Rb3H3P2O8 (C2/m, #12) was studied in DFT-r2SCAN, where its number of 2p electrons per oxygen atom in filled states equals 5.1 and its DOS-weighted average of E − E_VBM over occupied O 2p states equals -2.38 eV.

CuScW2O8 (P-1, #2) was studied in DFT-r2SCAN, where its shortest W–O distance equals 1.78 Å, its shortest Cu–O distance equals 1.82 Å and its shortest Sc–O distance equals 2.10 Å.